Calculated properties

Crystal, Symmetry, Case, Functional, Remark, Result
rhombohedral Sc₄IrPt₂Zn, "R-3m, rhombohedral", "point defect Mg_Sc (8-fold site), 1 of 16 replaced", hybrid DFT (HSE06), -, substitution energy 0.66 eV
monoclinic Ga₃AlN₄, "Cm, monoclinic", point defect Mg_Al, r2SCAN with HSE06 band edges, further charges may be stable, no. of unpaired electrons for defect charge 0 1; no. of unpaired electrons for defect charge -1 0.00
trigonal AlSiP, "P3m1, trigonal", "ε_[0001] = -4.5%, uniaxial", DD-PBE0, -, calculated bandgap energy 1.15 eV
orthorhombic Rb₂ZnH₄, "Pnma, orthorhombic", point defect Znᵢ, r2SCAN with HSE06 band edges, -, no. of unpaired electrons for defect charge +2 0.00; no. of unpaired electrons for defect charge +1 1; no. of unpaired electrons for defect charge 0 0.00; no. of unpaired electrons for defect charge -1 1
triclinic AgFe₂Br₆Cl₂, "P-1, triclinic", -, r2SCAN+U+rVV10, -, calculated E_g (direct) 0.48 eV
monoclinic Cu₂HgGeSe₃S, "Cm, monoclinic", -, DFT (r2SCAN), -, Cu-projected mean phonon frequency 115 cm^-1; Hg-projected mean phonon frequency 58 cm^-1; Ge-projected mean phonon frequency 191 cm^-1; Se-projected mean phonon frequency 154 cm^-1; S-projected mean phonon frequency 258 cm^-1
orthorhombic CuPt₂RhO₆, "Cmmm, orthorhombic", -, DFT (r2SCAN), -, mean on-site force constant Φ_ii of Cu 99 N/m; mean on-site force constant Φ_ii of Pt 631 N/m; mean on-site force constant Φ_ii of Rh 408 N/m; mean on-site force constant Φ_ii of O 263 N/m
hexagonal Hf₄TeS, "P-6m2, hexagonal", "P-6m2 chemical order, 0% hetero-pairs", DFT-PBEsol, -, mean atomic volume 20.7 Å^3/atom
SiNO glass (atomic ratio Si:N:O = 40:40:20), -, "point defect Ru_Si, ⟨…⟩ over sites", hybrid DFT (HSE06), this method failed its lab check in oxides; a learned potential made the glass, effective U for charge state +1 1.66 eV; effective U for charge state 0 1.17 eV; effective U for charge state -1 1.50 eV
triclinic RbSeO₄, "P-1, triclinic", constrained to the KSeO₄ lattice, DFT (r2SCAN), -, minimum optical phonon frequency ω_min at the Γ point (imaginary modes negative) 36.54 cm^-1
Hf2N2S, P-3m1, "(10-10) surface, ending in half a plane of S over HfN, from the bulk band edges", DFT (r2SCAN), -, conduction band minimum below the vacuum level 4.60 eV
In(101) deposited on zircon-structured HfSiO₄(101), -, -, r2SCAN+rVV10 with HSE06 band edges, -, electron Schottky barrier 2.91 eV
tetragonal Sr₃Ga₂O₆, "I4/mmm, tetragonal", -, DFT (r2SCAN), -, ratio of bulk to shear moduli (K/G) 2.06; longitudinal sound velocity 6.13 km s⁻¹; transverse wave speed c_T 3.33 km s⁻¹; mean sound speed 3.71 km s⁻¹; Debye temperature θ_D 463 K; minimum lattice thermal conductivity κ_min 1.2 W/m·K
BaO(100) [Fm-3m] covered by Xe(100) [Fm-3m], -, -, r2SCAN+rVV10, -, work of interfacial separation 0.159 J m⁻²; shortest film–substrate distance 3.69 Å; dipole potential step across the interface 0.000694 eV
AgAuS4, P2/c, -, DFT (r2SCAN), -, stiffness matrix element C46 -4.5 GPa
orthorhombic Sr₃Pt₃Zn₂, "Cmcm, orthorhombic", -, DFT (r2SCAN), -, Pt 5d PDOS per atom integrated over occupied states 9.5; E_F-referenced center of mass of the occupied Pt 5d partial DOS -2.84 eV; Zn 3d PDOS per atom integrated over occupied states 10; E_F-referenced center of mass of the occupied Zn 3d partial DOS -7.24 eV